Formula	Space group	Case	Theory	Remark	Result	measured
As1 Li1 Sr1	Pnma	at 300 K	r2SCAN	-	median free path (heat carriers) 16 nm; median speed (heat carriers) 2.3 km/s; median lifetime (heat carriers) 6.9 ps	-
indium(III) selenide (In2Se3)	Cc	(010) surface, outermost layer InSe2, subsurface Se, from the bulk band edges	r²SCAN+rVV10	-	surface electron affinity 4.59 eV	In2Se3 (α): surface electron affinity 3.6 eV (nanostructure, 57 nm thick nanosheet)
Ca3MgB8O16	P21	-	r2SCAN	without LO-TO splitting	top optical phonon 1474 cm-1	-
cubic ZnSe(110)/tetragonal CoF2(100)	-	-	r²SCAN+rVV10	-	work of separation 0.554 J/m²; shortest distance across 1.96 Å; interface dipole -0.259 eV	-
Al1 In3 N2 P1 Sb1	Cm	-	PET-OMAD-S (machine-learned potential)	-	lowest optical phonon at the zone centre (negative if imaginary) 52.73 cm⁻¹	-
Ni1 Pd2 Si4 Zr1	Pm	-	HSE06	doubtful: it includes the strain energy of another functional's geometry	energy of formation -0.55 eV/atom	-
Ag5 Pd6 Te1	Immm	-	r2SCAN	-	mean interband ε2 from 800 to 2500 nm 42	-
V2FeIr9	P4/mmm	-	r2SCAN	-	field gradient Vzz (V) 0.23 ×10²¹ V/m²; field gradient's asymmetry (V) 0.23; quadrupole coupling size (V) 0.284 MHz; highest NQR line (V) 0.060 MHz; field gradient Vzz (Fe) -0.69 ×10²¹ V/m²	-
Sc6As2SeS3	C2/m	-	r2SCAN	-	electrons per atom (filled shells, Se 4p) 4.8; band centre from the Fermi level (filled shells, Se 4p) -4.90 eV; electrons per atom (filled shells, S 3p) 4.8; band centre from the Fermi level (filled shells, S 3p) -5.59 eV	-
Pd13Ge2	P-1	-	r2SCAN	-	volume 14.9 Å³/atom	-
cadmium diphosphide (CdP2)	P63/mmc	-	MACE-MPA-0 (machine-learned potential)	doubtful: it relaxed to a cell whose proportions differ from the given one's by over 8%	lowest optical phonon at the zone centre (negative if imaginary) 17.40 cm⁻¹	-
LaPdZn3	P63/mmc	-	r2SCAN	-	electrons per atom (filled shells, Zn 3d) 10; band centre from the Fermi level (filled shells, Zn 3d) -7.38 eV	-